* MgTa2O6 (P42/mnm): DFT (PBEsol) unit cell volume (Z = 2) 205.3 Å³
* monoclinic Co3P4 (#12): r2SCAN meta-GGA unit cell volume 169.0 Å³, number of formula units Z 2, volume per atom 12.07 Å³
* rhombohedral Cr2O12S3 (#148): MS2 volume of the conventional unit cell (hexagonal axes, 102 atoms) 1265 Å³, volume per atom 12.40 Å³
* CsCl-type CdGd (#221): PET-OMat-S (machine-learned potential) cell volume (Z = 1) 54.39 Å³
* tetragonal O5Ta2 (#139): BLYP unit-cell volume (Z = 2) 273.6 Å³
* monoclinic F3N2PSr6 (#12): r2SCAN meta-GGA unit cell volume 520.6 Å³, number of formula units Z 2, volume per atom 21.69 Å³
* tetragonal Ag2AuIn (#123): r2SCAN meta-GGA unit cell volume 73.61 Å³, number of atoms in the cell 4
* Y3Ag4Ge4 (Immm): r2SCAN meta-GGA cell volume 442.4 Å³, number of atoms in the cell 22, volume per atom 20.11 Å³
* hexagonal AlNiPdZr (#187): DFT (PBEsol) volume of the unit cell 124.5 Å³, number of atoms in the cell 8
* KCuCl3 (Pm-3m): SevenNet-l3i5 (machine-learned potential) unit-cell volume 114.1 Å³, number of formula units Z 1, volume per atom 22.81 Å³
* spinel CdIn2S4: revPBE unit cell volume 1369 Å³, number of atoms in the cell 56, volume per atom 24.45 Å³
* Cr2CoGe (F-43m): MACE-MPA-0 (machine-learned potential) cell volume V 189.4 Å³, number of atoms in the cell 16
* monoclinic HoNa2Se4Y (#10): r²SCAN+rVV10 unit cell volume 199.8 Å³, number of formula units Z 1, volume per atom 24.97 Å³
* monoclinic AlO4Ta (#13): DFT (PBE) unit cell volume 124.2 Å³, number of atoms in the cell 12
* Zr3WIn2C2 (P3m1): r²SCAN+SOC volume of the conventional unit cell (Z = 1) 138.2 Å³
* monoclinic Bi3F4O4Sb (#8): HSE06+D3(BJ) cell volume 345.9 Å³, number of atoms in the cell 24
* rhombohedral GeRh3Y2 (#166): r2SCAN meta-GGA unit-cell volume (hexagonal axes) 317.7 Å³, number of atoms in the cell 18
* tetragonal O5WZr (#107): MACE-MPA-0 (machine-learned potential) unit-cell volume 281.2 Å³, number of formula units Z 2
* α-Li3Sb: PET-OMat-S+D3(BJ) (machine-learned potential) cell volume V (8 atoms) 145.9 Å³, volume per atom 18.24 Å³
* NaPd2H5 (Cmmm): r2SCAN meta-GGA unit cell volume (16 atoms) 143.4 Å³
* SnSiGe2 (C2/m): DFT (PBE) unit-cell volume 412.0 Å³, number of formula units Z 4
* SrWO4 (P2/c): DFT-LDA cell volume V (Z = 2) 159.9 Å³
* tetragonal Cd5Se4Te (#82): PET-OMat-S (machine-learned potential) unit cell volume 622.0 Å³, number of formula units Z 2, volume per atom 31.10 Å³
* rhombohedral PbS2Te2Zn3 (#160): vdW-DF-cx unit cell volume (hexagonal axes) 631.5 Å³, number of formula units Z 3, volume per atom 26.31 Å³
* orthorhombic NiPd2Ti6W3 (#71): EAM (force field) cell volume V 398.5 Å³, number of formula units Z 2
* tetragonal AgPd7Te2 (#139): r2SCAN meta-GGA unit cell volume 360.2 Å³, number of formula units Z 2
* orthorhombic Ag6Al6La (#71): r2SCAN meta-GGA volume of the conventional unit cell (26 atoms) 464.9 Å³, volume per atom 17.88 Å³
* LuSc3C2F4 (Cm): DFT (PBEsol) unit cell volume 257.5 Å³, number of formula units Z 2
* Ir: SCAN unit cell volume (4 atoms) 55.09 Å³, volume per atom 13.77 Å³
* TiNbN2 (Imma): MACE-MPA-0 (machine-learned potential) unit cell volume (Z = 8) 327.4 Å³, volume per atom 10.23 Å³
* orthorhombic CuI3TeZn2 (#25): HSE06+D3 cell volume 212.7 Å³, number of atoms in the cell 7
* rhombohedral Mg2SSe (#166): DFT (PBEsol) cell volume (hexagonal axes) 225.1 Å³, number of formula units Z 3